α′-Ga₂S₃ (Cc, no. 9), substitutional Sn on the Ga site (Sn_Ga), lattice site 4a (0 0.07 0), growth environment most favourable for its incorporation
functional: r2SCAN with HSE06 band edges
defect formation energy ΔH_D,q (q = +1, E_F = E_V): -0.42 eV
defect formation energy ΔH_D,q (q = 0, E_F = E_V): 1.33 eV
defect formation energy ΔH_D,q (q = -1, E_F = E_V): 3.27 eV

rhombohedral CdGa₄P₄S (R3m, no. 160), substitutional C on the P site (C_P), lattice site 3a (0 0 0.25), growth environment most favourable for its incorporation
functional: r2SCAN with HSE06 band edges
defect formation energy ΔH_D,q (q = 0, E_F = E_V): 2.16 eV
defect formation energy ΔH_D,q (q = -1, E_F = E_V): 2.22 eV

SrCa3Ge2 (Pmc21), Li on Ca's site, site 2b at 0.5 0.18 0.67, in the growth that favours it most
functional: r2SCAN with HSE06 band edges
defect formation energy ΔH_D,q (q = 0, E_F = E_V): 0.58 eV
defect formation energy ΔH_D,q (q = -1, E_F = E_V): 0.59 eV

tetragonal ordered Mg₀.₅Cd₀.₅Se (P4̄m2, no. 115), substitutional vanadium on the Mg site, under the most favorable growth conditions for the defect
functional: r2SCAN+rVV10 with HSE06 band edges
defect formation energy ΔH_D,q (q = +3, E_F = E_V): -0.27 eV
defect formation energy ΔH_D,q (q = +2, E_F = E_V): -0.51 eV
defect formation energy ΔH_D,q (q = +1, E_F = E_V): -0.54 eV
defect formation energy ΔH_D,q (q = 0, E_F = E_V): 1.19 eV
defect formation energy ΔH_D,q (q = -1, E_F = E_V): 4.44 eV

Rb4Mg3H10 (Cmce), K on Rb's site, site 8f at 0 0.04 0.36, in equilibrium with the phases into which the crystal would decompose
functional: r2SCAN with HSE06 band edges
defect formation energy ΔH_D,q (q = +2, E_F = E_V): -2.78 eV
defect formation energy ΔH_D,q (q = 0, E_F = E_V): 0.08 eV

orthorhombic Cu₂GeS₃ (Imm2, no. 44), H interstitial defect (Hᵢ), under the most favorable growth conditions for the defect
functional: r2SCAN with HSE06 band edges
remark: further charges may be stable
defect formation energy ΔH_D,q (q = +1, E_F = E_V): 1.18 eV
defect formation energy ΔH_D,q (q = -1, E_F = E_V): 2.39 eV

monoclinic Cu₂HgSiTe₂Se₂ (C2, no. 5), substitutional N on the Se site (N_Se), under the most favorable growth conditions for the defect
functional: r2SCAN+rVV10 with HSE06 band edges
defect formation energy ΔH_D,q (q = 0, E_F = E_V): 3.31 eV
defect formation energy ΔH_D,q (q = -1, E_F = E_V): 3.33 eV

cubic Mg₆GeO₈ (Fm3̄m, no. 225), H interstitial defect (Hᵢ), under the most favorable growth conditions for the defect
functional: r2SCAN with HSE06 band edges
remark: further charges may be stable
defect formation energy ΔH_D,q (q = +1, E_F = E_V): -2.28 eV
defect formation energy ΔH_D,q (q = 0, E_F = E_V): 2.95 eV
defect formation energy ΔH_D,q (q = -1, E_F = E_V): 8.08 eV

α-Bi₂O₂(SeO₃) (Aem2, no. 39), substitutional Sn on the Bi site (Sn_Bi), Wyckoff 4c, x = 0.38, y = 0.25, z = 0.47, in the chemical potential limit that most favors the defect
functional: r2SCAN+rVV10 with HSE06 band edges
defect formation energy ΔH_D,q (q = 0, E_F = E_V): 2.20 eV
defect formation energy ΔH_D,q (q = -1, E_F = E_V): 3.91 eV

monoclinic Cu₂TiTe₃ (C2/m, no. 12), substitutional N on the Te site (N_Te), 4i site, fractional coordinates 0.09, 0, 0.83, growth regime where this defect forms most readily
functional: r2SCAN with HSE06 band edges
defect formation energy ΔH_D,q (q = 0, E_F = E_V): 2.04 eV
defect formation energy ΔH_D,q (q = -1, E_F = E_V): 2.06 eV

monoclinic KNd(SO₄)₂·H₂O (P2₁/c, no. 14), K self-interstitial (Kᵢ), under the most favorable growth conditions for the defect
functional: r2SCAN with HSE06 band edges
remark: further charges may be stable
defect formation energy ΔH_D,q (q = 0, E_F = E_V): 2.92 eV

rock-salt CaS, substitutional Mn on the Ca site (Mn_Ca), under the most favorable growth conditions for the defect
functional: r2SCAN with HSE06 band edges
defect formation energy ΔH_D,q (q = -1, E_F = E_V): 4.23 eV

trigonal LaPdSbO₆ (P312, no. 149), Sb vacancy (V_Sb), Δμ from equilibrium with the host's decomposition products
functional: r2SCAN with HSE06 band edges
defect formation energy ΔH_D,q (q = -3, E_F = E_V): 13.56 eV
defect formation energy ΔH_D,q (q = -5, E_F = E_V): 19.28 eV

tetragonal HgP₂ (P4₃2₁2, no. 96), H interstitial defect (Hᵢ), under the most favorable growth conditions for the defect
functional: r2SCAN with HSE06 band edges
defect formation energy ΔH_D,q (q = +1, E_F = E_V): 0.48 eV
defect formation energy ΔH_D,q (q = 0, E_F = E_V): 2.22 eV
defect formation energy ΔH_D,q (q = -1, E_F = E_V): 2.85 eV

AcBi3S6 (P21/m), interstitial Bi, in the growth that favours it most
functional: r2SCAN+rVV10 with HSE06 band edges
defect formation energy ΔH_D,q (q = +3, E_F = E_V): -2.82 eV

orthorhombic ZnSeO₃ (Pnma, no. 62), Zn vacancy (V_Zn), under the most favorable growth conditions for the defect
functional: r2SCAN with HSE06 band edges
defect formation energy ΔH_D,q (q = +3, E_F = E_V): 2.62 eV
defect formation energy ΔH_D,q (q = +2, E_F = E_V): 1.69 eV
defect formation energy ΔH_D,q (q = +1, E_F = E_V): 3.05 eV
defect formation energy ΔH_D,q (q = 0, E_F = E_V): 3.56 eV
defect formation energy ΔH_D,q (q = -1, E_F = E_V): 3.80 eV
defect formation energy ΔH_D,q (q = -2, E_F = E_V): 5.18 eV

CdTe (P6422), Cd on Te's site, in the growth that favours it most
functional: r2SCAN+rVV10 with HSE06 band edges
remark: further charges may be stable; From another starting structure this defect rearranged the whole cell, so a lower form exists, its energies are upper limits, and its levels may be wrong
defect formation energy ΔH_D,q (q = +2, E_F = E_V): 0.23 eV
defect formation energy ΔH_D,q (q = +1, E_F = E_V): 0.95 eV
defect formation energy ΔH_D,q (q = 0, E_F = E_V): 1.56 eV
defect formation energy ΔH_D,q (q = -1, E_F = E_V): 2.87 eV
defect formation energy ΔH_D,q (q = -2, E_F = E_V): 3.92 eV

orthorhombic InAsS₃ (Cmc2₁, no. 36), H interstitial defect (Hᵢ), under the most favorable growth conditions for the defect
functional: r2SCAN+rVV10 with HSE06 band edges
defect formation energy ΔH_D,q (q = +1, E_F = E_V): 0.13 eV
defect formation energy ΔH_D,q (q = 0, E_F = E_V): 1.56 eV
defect formation energy ΔH_D,q (q = -1, E_F = E_V): 2.02 eV

orthorhombic InAsSe₃ (Cmc2₁, no. 36), antisite In on the As sublattice (In_As), under the most favorable growth conditions for the defect
functional: r2SCAN+rVV10 with HSE06 band edges
remark: further charges may be stable
defect formation energy ΔH_D,q (q = 0, E_F = E_V): 0.04 eV
defect formation energy ΔH_D,q (q = -1, E_F = E_V): 1.43 eV
defect formation energy ΔH_D,q (q = -2, E_F = E_V): 2.72 eV

AgAuTeSe3 (P21/m), Se vacancy, site 2e at 0.4 0.25 0.35, in the growth that favours it most
functional: r2SCAN+rVV10 with HSE06 band edges
remark: further charges may be stable
defect formation energy ΔH_D,q (q = +2, E_F = E_V): 2.03 eV
defect formation energy ΔH_D,q (q = +1, E_F = E_V): 2.08 eV
defect formation energy ΔH_D,q (q = 0, E_F = E_V): 1.37 eV

monoclinic CuGaTeSe (Cc, no. 9), Te vacancy (V_Te), under the most favorable growth conditions for the defect
functional: r2SCAN+rVV10 with HSE06 band edges
remark: further charges may be stable
defect formation energy ΔH_D,q (q = -4, E_F = E_V): 7.40 eV

monoclinic Sr₆Y₂Ga₄O₁₅ (C2, no. 5), antisite Ga on the Y sublattice (Ga_Y), under the most favorable growth conditions for the defect
functional: r2SCAN with HSE06 band edges
remark: further charges may be stable
defect formation energy ΔH_D,q (q = 0, E_F = E_V): 1.06 eV

triclinic Ag₂CuAsO₄ (P1, no. 1), substitutional F on the O site (F_O), lattice site 1a (0.09 0.26 0.26), growth environment most favourable for its incorporation
functional: r2SCAN with HSE06 band edges
defect formation energy ΔH_D,q (q = +1, E_F = E_V): 0.19 eV
defect formation energy ΔH_D,q (q = -1, E_F = E_V): 1.90 eV

monoclinic Pb₂(SO₄)F₂ (C2/c, no. 15), antisite F on the O sublattice (F_O), Wyckoff position 8f (0.09, 0.36, 0.29), at the chemical potential limit most favorable to the defect
functional: r2SCAN with HSE06 band edges
defect formation energy ΔH_D,q (q = +1, E_F = E_V): -1.31 eV
defect formation energy ΔH_D,q (q = -1, E_F = E_V): 3.09 eV

chalcopyrite AgInS₂ (I4̄2d, no. 122), H interstitial defect (Hᵢ), under the most favorable growth conditions for the defect
functional: r2SCAN with HSE06 band edges
defect formation energy ΔH_D,q (q = +1, E_F = E_V): 0.31 eV
defect formation energy ΔH_D,q (q = 0, E_F = E_V): 1.75 eV
defect formation energy ΔH_D,q (q = -1, E_F = E_V): 3.46 eV

rhombohedral ScI₃ (R3̄, no. 148), substitutional Zn on the Sc site (Zn_Sc), under the most favorable growth conditions for the defect
functional: r2SCAN+rVV10 with HSE06 band edges
remark: further charges may be stable
defect formation energy ΔH_D,q (q = 0, E_F = E_V): 2.12 eV
defect formation energy ΔH_D,q (q = -1, E_F = E_V): 2.90 eV

monoclinic Mg₂ZnS₃ (Cc, no. 9), substitutional Al on the Mg site (Al_Mg), lattice site 4a (0 0.08 0), growth environment most favourable for its incorporation
functional: r2SCAN with HSE06 band edges
defect formation energy ΔH_D,q (q = +1, E_F = E_V): -2.55 eV
defect formation energy ΔH_D,q (q = -1, E_F = E_V): 5.20 eV

monoclinic Ca₂ScSbO₆ (P2₁/c, no. 14), substitutional Pr on the Ca site (Pr_Ca), under the most favorable growth conditions for the defect
functional: r2SCAN with HSE06 band edges
defect formation energy ΔH_D,q (q = +1, E_F = E_V): -3.33 eV
defect formation energy ΔH_D,q (q = -1, E_F = E_V): 6.56 eV

monoclinic BaSi₇N₁₀ (Pc, no. 7), substitutional P on the Si site (P_Si), lattice site 2a (0.42 0.03 0.34), growth environment most favourable for its incorporation
functional: r2SCAN with HSE06 band edges
defect formation energy ΔH_D,q (q = +1, E_F = E_V): -2.02 eV
defect formation energy ΔH_D,q (q = 0, E_F = E_V): 2.28 eV
defect formation energy ΔH_D,q (q = -1, E_F = E_V): 5.52 eV

InAl2Sb3 (Cc), Sn on In's site, in the growth that favours it most
functional: r2SCAN+rVV10 with HSE06 band edges
defect formation energy ΔH_D,q (q = +1, E_F = E_V): -0.32 eV
defect formation energy ΔH_D,q (q = 0, E_F = E_V): 0.90 eV
defect formation energy ΔH_D,q (q = -1, E_F = E_V): 2.33 eV

tetragonal Zn₂SnSiAs₄ (I4̄, no. 82), substitutional P on the Si site (P_Si), under the most favorable growth conditions for the defect
functional: r2SCAN with HSE06 band edges
defect formation energy ΔH_D,q (q = +1, E_F = E_V): 0.37 eV
defect formation energy ΔH_D,q (q = 0, E_F = E_V): 1.49 eV
defect formation energy ΔH_D,q (q = -1, E_F = E_V): 2.85 eV
defect formation energy ΔH_D,q (q = -2, E_F = E_V): 4.66 eV

cubic Zn₄P₆N₁₂S (I4̄3m, no. 217), S vacancy (V_S), Δμ from equilibrium with the host's decomposition products
functional: r2SCAN with HSE06 band edges
remark: further charges may be stable
defect formation energy ΔH_D,q (q = +2, E_F = E_V): -2.08 eV
defect formation energy ΔH_D,q (q = +1, E_F = E_V): 0.84 eV
defect formation energy ΔH_D,q (q = 0, E_F = E_V): 3.21 eV
defect formation energy ΔH_D,q (q = -1, E_F = E_V): 7.51 eV
defect formation energy ΔH_D,q (q = -2, E_F = E_V): 11.67 eV